compound & space group & functional & result \\
\hline
Ir$_3$PdGeSi$_3$ & Pm, no. 6 & GGA-PBEsol & volume of the unit cell (8 atoms) 116.5 Å³; volume per atom 14.56 Å³ \\
Ca$_3$RhCrO$_6$ & R-3c, no. 167 & PBE+U & volume of the unit cell (hexagonal axes) 799.9 Å³; number of atoms in the cell 66; volume per atom 12.12 Å³ \\
BaTm2S4 & Pnma & r²SCAN & unit cell volume 698.3 Å³; number of formula units Z 4 \\
PbZn3Se3Te & Pmm2 & PET-OMAD-S (machine-learned potential) & unit cell volume (8 atoms) 218.0 Å³ \\
CrTaO$_4$ & Cmmm, no. 65 & GGA-PBE & conventional cell volume 133.1 Å³; number of atoms in the cell 12 \\
CdSnO$_2$ & P4mm, no. 99 & PBEsol+D3 & unit-cell volume (4 atoms) 64.56 Å³; volume per atom 16.14 Å³ \\
La$_2$Fe$_4$AlSi$_3$ & Amm2, no. 38 & r²SCAN & unit-cell volume (Z = 2) 356.6 Å³ \\
Sr$_2$Ag$_3$In & Cm, no. 8 & HSE & volume of the conventional unit cell (Z = 2) 330.3 Å³ \\
TlAlPAs & R3m, no. 160 & r²SCAN & unit cell volume (hexagonal axes, Z = 3) 300.3 Å³ \\
TiPdNiAl & F-43m, no. 216 & OFR2 & volume of the unit cell (Z = 4) 218.5 Å³; volume per atom 13.66 Å³ \\
Lu$_2$Se$_3$ & C2/m, no. 12 & r2SCAN+rVV10 & conventional cell volume (30 atoms) 756.9 Å³; volume per atom 25.23 Å³ \\
D022 VNi$_3$ & - & r2SCAN+rVV10 & cell volume V 86.05 Å³; number of formula units Z 2 \\
La2AsBi & P4/mmm & GGA-PBEsol & unit cell volume (Z = 1) 127.8 Å³ \\
Sr$_3$ScInSb$_4$ & Pnnm, no. 58 & HSE & cell volume V 1202 Å³; number of atoms in the cell 36 \\
K$_2$YF$_6$ & P-62m, no. 189 & r²SCAN & unit-cell volume (Z = 1) 134.0 Å³ \\
Fe$_6$ZnGe & P2/m, no. 10 & LDA & unit cell volume (Z = 1) 90.88 Å³ \\